Calculated properties

DFT-PBEsol gives TaSTe (F-43m, no. 216) a lowest optical phonon frequency at Γ (imaginary shown as negative) of 71.58 cm^-1. DFT (r2SCAN) gives Sr4Sb2O (I4mm, no. 107) a lowest optical phonon frequency at Γ (imaginary shown as negative) of 53.16 cm^-1, an average electronic part of the relative permittivity of 7.156 and a direction-averaged n(0) of 2.675. DFT-PBEsol predicts that Mg2KGaS4 (I-42m, no. 121) has a lowest optical phonon frequency at Γ (imaginary shown as negative) of 96.45 cm^-1, an average electronic part of the relative permittivity of 4.672, a direction-averaged n(0) of 2.162 and a birefringence Δn (ne − no) of -0.050. DFT (r2SCAN) gives AgIn2GaF6 (P-3m1, no. 164) a lowest optical phonon frequency at Γ (imaginary shown as negative) of -28.86 cm^-1, an average electronic part of the relative permittivity of 3.189, a direction-averaged n(0) of 1.786 and a birefringence Δn (ne − no) of -0.062. DFT-PBEsol predicts that ZnPb2Sn2Te5 (Imm2, no. 44) has a lowest optical phonon frequency at Γ (imaginary shown as negative) of -84.40 cm^-1. SevenNet-0 (machine-learned potential) gives Cs2K2ZnSb2 (R-3m, no. 166) a lowest optical phonon frequency at Γ (imaginary shown as negative) of 28.07 cm^-1. PBEsol+D3(BJ) predicts that CNH6F (R3m, no. 160) (+1% (0001) biaxial strain) has a lowest optical phonon frequency at Γ (imaginary shown as negative) of 143.6 cm^-1. SevenNet-l3i5 (machine-learned potential) gives Ni8B3C (P422, no. 89) a lowest optical phonon frequency at Γ (imaginary shown as negative) of -335.4 cm^-1. DFT (LDA) gives infinite-layer CaCuO2 ([110] axis strained by +1.5%, remaining dimensions unchanged) a lowest optical phonon frequency at Γ (imaginary shown as negative) of 150.1 cm^-1. DFT (r2SCAN) predicts that antiperovskite Sr3SnO (Pm-3m, no. 221) (-2.4% (001) biaxial strain) has a lowest optical phonon frequency at Γ (imaginary shown as negative) of 82.96 cm^-1. DFT-PBEsol gives Lu2ScZrP4 (P2/m, no. 10) a lowest optical phonon frequency at Γ (imaginary shown as negative) of 97.01 cm^-1, a total EPC strength λ of 0.222 and an electronic MFP λe (T = 300 K) of 13.85 nm. HSE12s predicts that LaAuGa2 (R-3m, no. 166) has a lowest optical phonon frequency at Γ (imaginary shown as negative) of 70.54 cm^-1. r2SCAN+rVV10 predicts that SnGe3Se3Te (Pm, no. 6) (-1.6% (001) biaxial strain) has a lowest optical phonon frequency at Γ (imaginary shown as negative) of 32.96 cm^-1. DFT-PBEsol gives MoPd2 (Immm) a lowest optical phonon frequency at Γ (imaginary shown as negative) of 142.5 cm^-1. SOGGA predicts that LaAgZnSb2 (P3m1, no. 156) has a lowest optical phonon frequency at Γ (imaginary shown as negative) of 39.37 cm^-1. hybrid DFT (HSE06) gives Ti2CoIr3 (R-3m) (remark: doubtful: the cells may be in different spin or electronic states, so their differences needn't come from the stated change) a lowest optical phonon frequency at Γ (imaginary shown as negative) of -123.8 cm^-1. DFT (r2SCAN) gives Ga2Al4N5P (P3m1, no. 156) (+0.75% (11-20) biaxial strain) a lowest optical phonon frequency at Γ (imaginary shown as negative) of 74.67 cm^-1. DFT-PBEsol gives La2Ge2Se (R-3m, no. 166) (+2.25% shear, axes [0001] and [11-20]) a lowest optical phonon frequency at Γ (imaginary shown as negative) of 91.93 cm^-1. rVV10 gives NbWSe4 (Cm, no. 8) a lowest optical phonon frequency at Γ (imaginary shown as negative) of 92.24 cm^-1. DFT-PBEsol predicts that InAl4As4Sb (R3m, no. 160) (using the InAl4P4Sb cell parameters) has a lowest optical phonon frequency at Γ (imaginary shown as negative) of 25.47 cm^-1. DFT (r2SCAN) gives Sb3Ga2N4As (R3m, no. 160) (using the In3Ga2N4As cell parameters) a lowest optical phonon frequency at Γ (imaginary shown as negative) of -86.52 cm^-1. hybrid DFT (HSE06) gives ZrPdGe2 (P4/nmm, no. 129) a lowest optical phonon frequency at Γ (imaginary shown as negative) of 87.43 cm^-1. PET-MAD-S 1.6 (machine-learned potential) predicts that RbLi2H3 (Immm) has a lowest optical phonon frequency at Γ (imaginary shown as negative) of 183.9 cm^-1. DFT-PBEsol predicts that In2GaAlSb4 (Amm2, no. 38) (+0.5% (001) biaxial strain) has a lowest optical phonon frequency at Γ (imaginary shown as negative) of 33.35 cm^-1.